Calculated properties

Within MACE-MPA-0 (machine-learned potential), monoclinic Ni4Au2Sn7 intermetallic (space group C2/m, no. 12) is found to have a unit cell volume of 520.3 Å³, a number of atoms in the cell of 26 and a volume per atom of 20.01 Å³.

Within hybrid DFT (HSE06), hexagonal MgAl5 intermetallic (space group P-6m2, no. 187) is found to have a unit cell volume of 104.0 Å³ and a number of atoms in the cell of 6.

Within DFT (r2SCAN), MgZrZn (space group P4/nmm) is found to have a cell volume (Z = 2) of 117.0 Å³.

Within rVV10, monoclinic C12 Cl8 N4 S2 (space group C2/m, no. 12) is found to have a conventional cell volume (52 atoms) of 855.0 Å³.